Calculated properties

| formula | symmetry | system | method | remark | result |
|---|---|---|---|---|---|
| Cu2ZnSiTeS3 | Cm | (001) surface | r²SCAN | may be polar | surface energy 0.94 J/m² |
| ZnO | Pbca | neutral vacant oxygen site (VO), 32-atom supercell, Zn-rich conditions | r²SCAN | - | ΔE_f 0.89 eV |
| Ni4Sn3Sb | Pmm2 | (010) face, top layer 2 Ni, then SnSb | r²SCAN | - | WF 4.24 eV |
| Sc2ZrAg | P4/mmm | - | r²SCAN | - | imaginary part of the dielectric constant due to interband transitions at 0.5 eV 45; imaginary part of the dielectric constant due to interband transitions at 0.75 eV 40; imaginary part of the dielectric constant due to interband transitions at 1 eV 37; imaginary part of the dielectric constant due to interband transitions at 1.25 eV 32; imaginary part of the dielectric constant due to interband transitions at 1.5 eV 23; imaginary part of the dielectric constant due to interband transitions at 2 eV 18 |